When AgLiSn2Te3 in #160 (gap: HSE06, wavelength: 589, thickness: 500) is calculated with r²SCAN with independent particles and HSE06's gap, the ε_∞ (IPA) is 19.66.
We ran DFT (PBE) on the (010) CHfN2Zr2 surface in #71 (6.9 Å thin film) and found that its DOS within ~0.2 eV of E_F is 0.234 states/eV per atom.
We ran DFT (r2SCAN) on O40SSi9Zn19 in #1 and found that its magnetic moment is 0.00 μB per atom.
We ran HSE06@PBE on GeSi2N4 in P21/m (+1% uniaxial strain along [010]) and found that its computed E_g^dir is 5.341 eV.
When Hg2GeSe4 in Pmn21 is calculated with r²SCAN+rVV10, the computed smallest direct gap is 0.91 eV. In the lab, Hg2GeSe4 (low-temperature tetragonal, I-4) shows a band gap of 1.17 eV.
We ran DFT (r2SCAN) on GaLa2MnO6 in #12 and found that its magnetic moment is 0.00 μB per atom.
We ran DFT (r2SCAN) on spinel LiO4Rh2 and found that its degree of spin polarisation of a current flowing in the best direction is 0.0 %, its maximum altermagnetic spin splitting is 0.00 eV and its mean altermagnetic spin-splitting energy ⟨ΔE⟩ is 0.000 eV.
When Li5Ni3O8 in #8 is calculated with hybrid DFT (HSE06), the computed smallest direct gap is 2.24 eV and the density ρ is 4.47 g/cm3.
We ran r²SCAN+rVV10 on Cr2P2Sb in #194 and found that its DOS within ~0.2 eV of E_F is 0.897 states/eV per atom.
We ran DFT (PBEsol) on a neutral N vacancy (site 2 of 2) in ScAlN2 in Pna21 (32-atom cell, from the pure elements) and found that its energy of formation is 4.74 eV.
We ran hybrid DFT (HSE06) on AlBe4Co in #216 and found that its computed smallest direct gap is 0.97 eV.
We ran hybrid DFT (HSE06) on NaLuBr4 in P2/c and found that its computed bandgap is 5.34 eV.
When AsGa3N2 in #44 is calculated with PBE+D4, the DOS within ~0.2 eV of E_F is 0.049 states/eV per atom.
When ordered Sn0.5Ge0.5O2 in #65 (+4.5% strain applied along the [100] axis) is calculated with DFT (PBEsol) (remark: doubtful), the shortest Ge–neighbor distance in the first coordination shell is 1.922 Å and the maximum distance from Ge to its first-shell neighbors is 1.974 Å.
When Ag3S4Sb in #152 is calculated with DFT (r2SCAN), the density ρ is 5.13 g/cm3, the formation energy with respect to competing phases is 43 meV atom⁻¹ and the cohesive energy is 3.02 eV per atom.
We ran r²SCAN+U+rVV10 on TlCrCl3 in C2/c and found that its ΔH_f is -1.29 eV per atom.